{"formula": "hexagonal Ti3Rh2Pd3", "sg": "P-62m, no. 189", "xc": "r2SCAN meta-GGA", "calculated VBM–CBM gap [eV]": 0.00}
{"formula": "trigonal CoRhAsO6", "sg": "P-31c, no. 163", "xc": "r2SCAN+U", "normalized volume derivative of the magnetic moment, (V/M)(dM/dV)": 0.01, "K [GPa]": 146}
{"formula": "monoclinic Ca2VN3", "sg": "C2/c, no. 15", "case": "mobile holes (h⁺)", "xc": "r2SCAN+SOC", "peak relaxation-time-normalized power factor at 300 K [×10¹⁰ W/(m K² s)]": 15, "peak relaxation-time-normalized power factor at 600 K [×10¹⁰ W/(m K² s)]": 24, "peak relaxation-time-normalized power factor at 900 K [×10¹⁰ W/(m K² s)]": 29}
{"formula": "TiNiGe", "case": "(110) thin film, film thickness ~8 Å, plane indexed on the ordered lattice, Si replacing the outermost Ge atoms", "xc": "optB88-vdW", "remark": "doubtful: the gap is so narrow that the bands may be crossed or inverted", "calculated direct band gap [eV]": 0.125}
{"formula": "SrMg2Ga4", "sg": "Immm", "xc": "r2SCAN meta-GGA", "atomic volume [Å³ per atom]": 22.4}
{"formula": "Y3Zn", "sg": "P4/mmm", "xc": "HISS", "electronic DOS in a window of about ±0.4 eV centered on the Fermi energy [states/eV per atom]": 0.917}
{"formula": "rhombohedral LiMn3(HSeO3)6(SeO3)2", "sg": "R-3, no. 148", "xc": "r2SCAN+U", "ratio of bulk to shear moduli (K/G)": 1.58, "vl [km s⁻¹]": 4.31, "shear-wave speed cs [km s⁻¹]": 2.53, "mean sound velocity vm [km s⁻¹]": 2.80, "characteristic Debye temperature Θ [K]": 357, "amorphous limit of the lattice thermal conductivity [W m-1 K-1]": 0.96}
{"formula": "beta-MoGe2", "case": "W-on-Ge substitution (W_Ge), substituted fraction x = 1/18", "xc": "r2SCAN meta-GGA", "unit-cell parameter a [Å]": 3.325, "unit cell dimension c [Å]": 8.273, "average distance from the impurity site to the 10 nearest atoms [Å]": 2.712, "per-atom volume change ΔV/V0 [%]": 1.343}
{"formula": "GaAs (110)/MgSe (100) junction", "xc": "r2SCAN+rVV10 with HSE06 band edges", "valence band lineup (GaAs measured from MgSe) [eV]": 1.32, "conduction band lineup (GaAs measured from MgSe) [eV]": 0.08}
{"formula": "monoclinic Co2P5O15", "sg": "P2/c, no. 13", "xc": "r2SCAN+U", "mean Co Bader volume [Å3]": 8.5, "mean P Bader volume [Å3]": 2.8, "mean O Bader volume [Å3]": 15.5}
{"formula": "monoclinic Ca4In3Ge4", "sg": "C2/m, no. 12", "xc": "r2SCAN meta-GGA", "interband ε2 at 3 eV": 16, "interband ε2 at 5 eV": 5.9}
{"formula": "NbVO4", "sg": "C2221", "xc": "r2SCAN+U", "local magnetic moment on V [μB]": 1.54}
{"formula": "triclinic C17H18O3S", "sg": "P-1, no. 2", "xc": "r2SCAN+rVV10", "C 2p electron count per atom (filled states)": 2.8, "C 2p-band center vs. VBM (occupied states) [eV]": -4.64, "H 1s electron count per atom (filled states)": 0.7, "H 1s-band center vs. VBM (occupied states) [eV]": -5.66, "O 2p electron count per atom (filled states)": 4.5, "O 2p-band center vs. VBM (occupied states) [eV]": -3.53}
{"formula": "triclinic Mn3Ti3Sb2O16", "sg": "P1, no. 1", "xc": "r2SCAN+U shifted to the HSE06 gap", "calculated energy difference ΔE (absorption onset minus band gap) [eV]": 0.11, "direct optical absorption onset E_onset at 10 μm⁻¹ [eV]": 3.92, "coefficient of direct absorption for 589 nm light [per μm]": 0.00, "limiting efficiency of a 0.5-micrometre-thick solar cell based on the direct absorption spectrum [%]": 14.2}
{"formula": "CoAl (110)/cubic GaN (110)", "xc": "r2SCAN+rVV10", "minimum interfacial distance [Å]": 1.91, "potential step due to the interface dipole [eV]": 0.38}
{"formula": "tetragonal CaPtGeSi2 (100) surface", "sg": "I4mm, no. 107", "case": "slab thickness = 6.4 Å", "xc": "HSE06 hybrid DFT", "remark": "doubtful", "electronic DOS in a window of about ±0.2 eV centered on the Fermi energy [states/eV per atom]": 0.386}